Task: estimate the r2SCAN result for Ru₇Sr₂O₁₈ (space group P1̄).
Answer: Sr root mean square displacement (1D RMSD) at 0 K 0.047 Å, Ru root mean square displacement (1D RMSD) at 0 K 0.030 Å and O root mean square displacement (1D RMSD) at 0 K 0.054 Å

Task: estimate the r²SCAN+rVV10 result for a film of Mo₂N(001) [I4₁/amd] on MgTa₂O₆(100) [P4₂/mnm].
Answer: shortest nearest-neighbour distance across the interface 2.01 Å and potential step due to the interface dipole -1.43 eV

Q: What does WC give for ZnWNb₂ (space group P4/mmm)?
A: The average DOS within approximately ±0.4 eV of the Fermi level is 0.560 states/eV per atom.

Task: estimate the r2SCAN result for CuRhIrSi (space group F4̄3m).
Answer: average DOS within approximately ±0.2 eV of the Fermi level 0.320 states/eV per atom, average v_F 6.679 10⁵ m/s, free-carrier plasma energy averaged over all directions 5.857 eV and product of resistivity and electron mean free path, averaged over directions 11.19 10⁻¹⁶ Ω m²

Q: What does PBE0 give for BaY2Si3O10 (space group P21/m)?
A: The low-frequency dielectric constant is 10.0.

Q: What does r2SCAN give for ordered Sn₀.₅Ge₀.₅O₂ (space group I4₁md)?
A: The linear pressure coefficient of E_g is 47.5 meV/GPa, the theoretical hydrostatic deformation potential of the gap (dE_g/dlnV) is -10.0 eV, the theoretical dE_g^dir/d ln V is -10.0 eV and the bulk modulus of elasticity is 211 GPa.

Task: estimate the r2SCAN result for Ag₂PtPd₉ (space group P4/mmm).
Answer: size of the spin moment per palladium atom with spin-orbit interaction included 0.28 μB, size of the spin moment per platinum atom with spin-orbit interaction included 0.39 μB and net spin moment μ_S from a spin-orbit calculation 2.81 μB per formula unit

Task: estimate the r2SCAN result for TiHf₂O₆ (space group P4₂/mnm).
Answer: hole Fröhlich coupling constant 3.23, hole-polaron binding energy E_b 285 meV, polaron-renormalized hole effective mass 4.2 m_e and averaged LO-phonon energy E_LO 84 meV

Task: estimate the r2SCAN result for ordered Ti₂Sn₀.₅Si₀.₅C (space group P6̄m2).
Answer: average DOS within approximately ±0.2 eV of the Fermi level 0.395 states/eV per atom

Q: What does HSE06 with spin–orbit coupling give for holes in BeLiN (space group P2₁/c)?
A: The S (300 K, doping 1e+18 cm⁻³) is 661 μV K⁻¹, the S (300 K, doping 1e+19 cm⁻³) is 463 μV K⁻¹, the S (300 K, doping 1e+20 cm⁻³) is 265 μV K⁻¹ and the S (300 K, doping 1e+21 cm⁻³) is 85 μV K⁻¹.

Task: estimate the r2SCAN result for Zn₅Rh (space group Immm).
Answer: V_zz(Rh) 2.80 ×10²¹ V/m² and rhodium electric field gradient (EFG) asymmetry parameter 0.06

Task: estimate the HSE06 result for Cr₂Ti₃SnP₆O₂₄ (space group P1).
Answer: size of the largest magnetic moment inside any chromium atomic sphere 3.27 μB and size of the largest magnetic moment inside any titanium atomic sphere 0.69 μB